DFT results

* monoclinic La3CoZn intermetallic (C2/m): r2SCAN+rVV10 enthalpy of formation -0.11 eV/atom
* hexagonal zirconium tantalum phosphide ZrTaP (P-62m): MACE-MPA-0 (machine-learned potential) enthalpy of formation -0.95 eV/atom
* 2H-CuAlO2: DFT (r2SCAN) enthalpy of formation -2.29 eV/atom
* NiPd2Pt5 (I4/mmm): DFT (r2SCAN) enthalpy of formation -0.08 eV/atom
* LiTcO4 (Cmcm): DFT-LDA (remark: doubtful: it includes the strain energy of another functional's geometry) enthalpy of formation -1.87 eV/atom
* ZnGaRhO4 (Fd-3m), random alloy: DFT (r2SCAN) enthalpy of formation -1.59 eV/atom
* PdAu2Ga2 (C2/m): DFT (r2SCAN) enthalpy of formation -0.25 eV/atom
* monoclinic Ga3Al2AsN2P2 (Cm): AM05 (remark: doubtful: it includes the strain energy of another functional's geometry) enthalpy of formation -0.41 eV/atom
* LiAgPbMnCl6 (R3): r2SCAN+rVV10 enthalpy of formation -1.46 eV/atom
* rhombohedral TaNb2W4Ru intermetallic (R-3m): DFT (r2SCAN) enthalpy of formation -0.03 eV/atom
* Ag0.1Cu0.9AlO2 (R-3m), random-alloy phase: DFT (r2SCAN) enthalpy of formation -2.27 eV/atom
* orthorhombic FrCoPO4 (Pna2_1): r2SCAN+U enthalpy of formation -2.24 eV/atom
* In5N2PAs2 (Imm2): DFT (r2SCAN) enthalpy of formation -0.13 eV/atom
* Heusler Ru2MnSi (Fm-3m): DFT (r2SCAN) enthalpy of formation -0.57 eV/atom
* C40 VSi2: optB86b-vdW enthalpy of formation -0.47 eV/atom [experiment: formation enthalpy -30 kcal/mol (298 K)]
* Ta2.25Ru0.75N5 (Cmcm), random-alloy phase: DFT (r2SCAN) enthalpy of formation -0.72 eV/atom